We ran r2SCAN+rVV10 on CsNa3Pb4Br12 (No. 204) and found that its energy above the ground-state hull is 59 meV per atom, its cohesive energy of the solid is 3.05 eV atom⁻¹, its theoretical density is 4.71 g/cc and its spin-orbit-corrected formation energy per atom is -1.278 eV atom⁻¹.
When CsMnBr3 (No. 194) (at T = 300 K) is calculated with r2SCAN+U+rVV10, the κ_lat is 0.80 W/(m K), the isotopically pure lattice thermal conductivity is 0.80 W/(m K), the lattice thermal conductivity κ_L for 100 nm grains is 0.73 W/(m K), the phonon thermal diffusivity D_ph is 0.63 mm²/s, the heat capacity at constant volume (C_v) is 1.27 MJ/(m³ K) and the heat-capacity-weighted relative anharmonic linewidth (% of phonon frequency) is 6.3.
When MgRh2Zn3Si2 (No. 156) is calculated with DFT-HSE06, the DOS within ~0.2 eV of E_F is 0.156 states/eV per atom.
When LaCr2C2 (No. 139) is calculated with DFT-r2SCAN (remark: The state that began with all its spins parallel has moments of quite other sizes, and lies 66 meV per spin above this order in r2SCAN, which is far less than in the model. So its spins don't follow the model, and none of these values can be relied on), the Néel temperature T_N is 768 K, the T_ord (mean field) is 1030 K, the spin-wave bandwidth is 608 meV, the maximum magnon propagation speed is 120 km s⁻¹ and the lowest magnon velocity is 77 km s⁻¹.
We ran r2SCAN+rVV10 with HSE06 band edges on the H interstitial in CuAu-I-type Ga2SbAs (at the chemical potential limit most favorable to the defect) and found that its defect formation energy at the valence band maximum (q = +1) is 1.54 eV and its defect formation energy at the valence band maximum (q = -1) is 2.47 eV.
When Nb2Cr4Si3C3 (C2/c) is calculated with DFT-r2SCAN, the Cr–C nearest-neighbor distance is 1.96 angstrom, the Nb–C nearest-neighbor distance is 2.20 angstrom and the Cr–Si nearest-neighbor distance is 2.49 angstrom.
We ran r2SCAN with HSE06 band edges on the In vacancy in Bi3In4S10 (No. 2) (2i Wyckoff site with reduced coordinates (0.13, 0.88, 0.06)) (remark: further charges may be stable) and found that its zero-phonon line for hole capture in charge state 0 is 0.85 eV and its classical hole capture barrier (q = 0) is 0.00 eV.
We ran HSE06 + SOC on electrons in LaZnPO (No. 129) and found that its thermoelectric power at 600 K and a carrier density of 1e+18 cm⁻³ is -441 μV/K, its thermoelectric power at 600 K and a carrier density of 1e+19 cm⁻³ is -249 μV/K and its thermoelectric power at 600 K and a carrier density of 1e+20 cm⁻³ is -96 μV/K.
We ran DFT-r2SCAN on the neutral Cu vacancy in Y5Cu2Te (No. 140) (Cu-rich conditions) and found that its energy of formation is 1.5 eV.
When TlLu(CO3)2 (No. 15) is calculated with DFT-r2SCAN, the valence-band hole effective mass at an angle of 2° to the reciprocal axis a* is 2.7 m0, the m*_h,b is 3.0 m0 and the hole eff. mass (2° from c) is 5.3 m0.
We ran DFT-r2SCAN on WB4 (No. 194) and found that its first-neighbor distance r(B–B) is 1.72 angstrom and its W–B nearest-neighbor distance is 2.24 angstrom.
We ran DFT-r2SCAN on Zr3O3N2 (No. 36) and found that its maximum phonon wavenumber is 863 1/cm, its ω_LO,max at Γ is 863 1/cm, its average phonon frequency is 370 1/cm, its Debye temperature Θ_D based on the mean phonon frequency ⟨ω⟩ is 711 K, its largest phonon DOS gap is 21 1/cm and its zero-point vibrational energy is 68.9 meV per atom.
We ran r2SCAN+rVV10 on Td-WTe2/ML platinum ditelluride and found that its ideal work of separation (unrelaxed) is 0.251 J m-2, its interlayer distance is 3.578 angstrom, its work function Φ of the contact is 4.729 eV and its change in vacuum level upon adsorption of the 2D material is 0.055 eV.
We ran the study of doping limits (r2SCAN, against HSE06's band edges) on Mg2CdTeSe2 (No. 36) and found that its depth of the n-type pinning level below the bottom of the conduction band is -0.173 eV and its lowest Fermi level attainable by p-type doping, referenced to the VBM is 0.08 eV.
We ran DFT-r2SCAN on EuCd2 (No. 74) and found that its free-carrier plasma frequency is 2.67 eV, its rms band velocity at the Fermi level is 3.17 ×10⁵ m/s, its ρ_0 × λ is 25.4 ×10⁻¹⁶ Ω m², its minimum plasma frequency is 2.42 eV, its highest plasma frequency ω_p in any direction is 2.99 eV and its resistivity × MFP along the best axis is 22.6 ×10⁻¹⁶ Ω m².
We ran r2SCAN+rVV10 on non-crystalline B0.6N0.4 (ρ = 2.518 g/cm³) (remark: a learned potential made the glass) and found that its high-frequency dielectric constant is 6.29 and its static dielectric constant is 9.84.
When Y2Ni4CuGe3 (No. 115) is calculated with DFT-r2SCAN, the incompressibility is 135 GPa.
We ran DFT-HSE06 on ZnVO(SeO3)2 (No. 14) and found that its calculated minimum vertical gap between the valence and conduction bands is 3.51 eV.
We ran DFT-r2SCAN on IrCo5Ni (No. 65) ((100) biaxial strain, ε = +3%) (remark: doubtful) and found that its elastic strain energy is 14.60 meV per atom and its ⟨σ_∥⟩ (tension positive) is 6.152 GPa.
When Hf2NbRh5 (No. 55) is calculated with DFT-r2SCAN, the imaginary part of the interband dielectric function at 3 eV is 19 and the imaginary part of the interband dielectric function at 5 eV is 16.
When NbCrCo (No. 74) is calculated with DFT-r2SCAN, the resistivity–mean free path product along the worst axis is 12.4 ×10⁻¹⁶ Ω m².
We ran DFT-r2SCAN on CdHg4Zn3Te8 (R3m) and found that its minimum optical phonon frequency ω_min at the Γ point (imaginary modes negative) is 13.61 1/cm, its mean κ_lat (T = 300 K) is 1.140 W/(m K), its κ_lat ⊥ c at 300 K is 1.250 W/(m K), its lattice thermal conductivity κ_L along c at 300 K is 0.918 W/(m K) and its isotropic average of the lattice thermal conductivity tensor at 300 K in the absence of isotopic disorder is 1.148 W/(m K).
We ran MACE-MPA-0 (machine-learned potential) on Hf3NbAl2 (No. 164) and found that its minimum optical phonon frequency ω_min at the Γ point (imaginary modes negative) is 59.66 1/cm.
When holes in HgIn2S4 thiospinel is calculated with r2SCAN + SOC (remark: The undoped crystal's own electrons and holes change the coefficient by 10 μV/K or more up to 10¹⁹ per cm³ at 900 K, and the second set's often at heavier doping and lower temperature too. Those values hang on the gap, and on giving electrons and holes the same relaxation time. r2SCAN usually makes a gap too narrow. HSE06 gives these bands a gap of 1.42 eV), the thermoelectric power at 300 K and a carrier density of 1e+18 cm⁻³ is 715 μV/K, the thermoelectric power at 300 K and a carrier density of 1e+19 cm⁻³ is 516 μV/K, the thermoelectric power at 300 K and a carrier density of 1e+20 cm⁻³ is 319 μV/K and the thermoelectric power at 300 K and a carrier density of 1e+21 cm⁻³ is 128 μV/K.